First-principles data

r2SCAN + SOC predicts that C$_{19}$H$_{17}$ClO$_2$ (space group P$\bar{1}$) has a valence-band spin splitting of 0.00 meV, a k-linear spin-splitting coefficient of the valence band of 0.00 eV Å, a SOC-induced conduction-band spin splitting of 0.00 meV and a spin-splitting parameter α of the conduction band of 0.00 eV Å.
r2SCAN + SOC gives ZrTi2Ni4Sb4 (space group I-42m) a valence-band spin splitting of 0.00 meV and a SOC-induced conduction-band spin splitting of 0.00 meV.
r2SCAN + SOC gives BaO$_2$Pt (space group Cmcm) a valence-band spin splitting of 0.00 meV, a k-linear spin-splitting coefficient of the valence band of 0.00 eV Å, a SOC-induced conduction-band spin splitting of 0.00 meV and a spin-splitting parameter α of the conduction band of 0.00 eV Å.
r2SCAN + SOC predicts that C$_{15}$H$_9$NO$_2$ (space group P$\bar{1}$) has a valence-band spin splitting of 0.00 meV, a k-linear spin-splitting coefficient of the valence band of 0.00 eV Å, a SOC-induced conduction-band spin splitting of 0.00 meV and a spin-splitting parameter α of the conduction band of 0.00 eV Å.
r2SCAN + SOC predicts that C$_{14}$H$_{12}$N$_6$O$_6$Zn (space group P2$_1$/c) has a valence-band spin splitting of 0.00 meV, a k-linear spin-splitting coefficient of the valence band of 0.00 eV Å, a SOC-induced conduction-band spin splitting of 0.00 meV and a spin-splitting parameter α of the conduction band of 0.00 eV Å.
r2SCAN + SOC gives F$_7$NiRb$_3$ (space group P4/mbm) a valence-band spin splitting of 0.00 meV, a k-linear spin-splitting coefficient of the valence band of 0.00 eV Å, a SOC-induced conduction-band spin splitting of 0.00 meV and a spin-splitting parameter α of the conduction band of 0.00 eV Å.
r2SCAN + SOC predicts that Li$_2$S$_4$SrTi (space group I$\bar{4}$2m) has a valence-band spin splitting of 0.00 meV, a k-linear spin-splitting coefficient of the valence band of 0.05 eV Å and a SOC-induced conduction-band spin splitting of 0.00 meV.
r2SCAN + SOC predicts that Br$_4$CsSc (space group C2/c) has a valence-band spin splitting of 0.00 meV, a k-linear spin-splitting coefficient of the valence band of 0.00 eV Å, a SOC-induced conduction-band spin splitting of 0.00 meV and a spin-splitting parameter α of the conduction band of 0.00 eV Å.
r2SCAN + SOC gives BaO$_2$ (barium dioxide) (space group Cmce) a valence-band spin splitting of 0.00 meV, a k-linear spin-splitting coefficient of the valence band of 0.00 eV Å, a SOC-induced conduction-band spin splitting of 0.00 meV and a spin-splitting parameter α of the conduction band of 0.00 eV Å.
r2SCAN + SOC predicts that PtSeSn (space group Pca2$_1$) has a valence-band spin splitting of 40 meV and a SOC-induced conduction-band spin splitting of 67 meV.
r2SCAN + SOC gives Lu$_2$PoS$_2$ (space group Immm) a valence-band spin splitting of 0.00 meV, a k-linear spin-splitting coefficient of the valence band of 0.00 eV Å, a SOC-induced conduction-band spin splitting of 0.00 meV and a spin-splitting parameter α of the conduction band of 0.00 eV Å.
r2SCAN + SOC predicts that Na4Y3InO8 (space group R-3m) has a valence-band spin splitting of 0.00 meV, a k-linear spin-splitting coefficient of the valence band of 0.00 eV Å, a SOC-induced conduction-band spin splitting of 0.00 meV and a spin-splitting parameter α of the conduction band of 0.00 eV Å.
r2SCAN + SOC gives Cl$_8$Hg$_3$Zn (space group R$\bar{3}$m) a valence-band spin splitting of 0.00 meV, a k-linear spin-splitting coefficient of the valence band of 0.00 eV Å, a SOC-induced conduction-band spin splitting of 0.00 meV and a spin-splitting parameter α of the conduction band of 0.00 eV Å.
r2SCAN + SOC gives AgPRbS$_3$ (space group C2/m) a valence-band spin splitting of 0.00 meV, a k-linear spin-splitting coefficient of the valence band of 0.00 eV Å, a SOC-induced conduction-band spin splitting of 0.00 meV and a spin-splitting parameter α of the conduction band of 0.00 eV Å.
r2SCAN + SOC predicts that Cu$_3$K$_2$P$_2$Rb (space group R$\bar{3}$m) has a valence-band spin splitting of 0.00 meV, a k-linear spin-splitting coefficient of the valence band of 0.00 eV Å, a SOC-induced conduction-band spin splitting of 0.00 meV and a spin-splitting parameter α of the conduction band of 0.00 eV Å.
r2SCAN + SOC predicts that Cu$_3$NbS$_2$Te$_2$ (space group Cmm2) has a valence-band spin splitting of 7 meV, a k-linear spin-splitting coefficient of the valence band of 0.23 eV Å, a SOC-induced conduction-band spin splitting of 0.00 meV and a spin-splitting parameter α of the conduction band of 0.07 eV Å.
r2SCAN + SOC predicts that RaWO4 (space group I41/a) has a valence-band spin splitting of 0.00 meV, a k-linear spin-splitting coefficient of the valence band of 0.00 eV Å, a SOC-induced conduction-band spin splitting of 0.00 meV and a spin-splitting parameter α of the conduction band of 0.00 eV Å.
r2SCAN + SOC predicts that Cs$_2$F$_6$INa (space group P$\bar{1}$) has a valence-band spin splitting of 0.00 meV, a k-linear spin-splitting coefficient of the valence band of 0.00 eV Å, a SOC-induced conduction-band spin splitting of 0.00 meV and a spin-splitting parameter α of the conduction band of 0.00 eV Å.
r2SCAN + SOC gives CaNa$_2$S$_4$Te (space group Imma) a valence-band spin splitting of 0.00 meV, a k-linear spin-splitting coefficient of the valence band of 0.00 eV Å, a SOC-induced conduction-band spin splitting of 0.00 meV and a spin-splitting parameter α of the conduction band of 0.00 eV Å.
r2SCAN + SOC gives Hf$_2$N$_2$O (space group C2/c) a valence-band spin splitting of 0.00 meV, a k-linear spin-splitting coefficient of the valence band of 0.00 eV Å, a SOC-induced conduction-band spin splitting of 0.00 meV and a spin-splitting parameter α of the conduction band of 0.00 eV Å.
r2SCAN + SOC predicts that C$_4$CdHgN$_4$Se$_4$ (space group I$\bar{4}$) has a valence-band spin splitting of 19 meV and a SOC-induced conduction-band spin splitting of 0.00 meV.
r2SCAN + SOC predicts that C$_{15}$H$_{12}$N$_2$OS (space group P$\bar{1}$) has a valence-band spin splitting of 0.00 meV, a k-linear spin-splitting coefficient of the valence band of 0.00 eV Å, a SOC-induced conduction-band spin splitting of 0.00 meV and a spin-splitting parameter α of the conduction band of 0.00 eV Å.
r2SCAN + SOC gives GaLiNiZr (space group F$\bar{4}$3m) a valence-band spin splitting of 79 meV and a SOC-induced conduction-band spin splitting of 0.00 meV.
r2SCAN + SOC gives Fr2NaAlF6 (space group R-3m) a valence-band spin splitting of 0.00 meV, a k-linear spin-splitting coefficient of the valence band of 0.00 eV Å, a SOC-induced conduction-band spin splitting of 0.00 meV and a spin-splitting parameter α of the conduction band of 0.00 eV Å.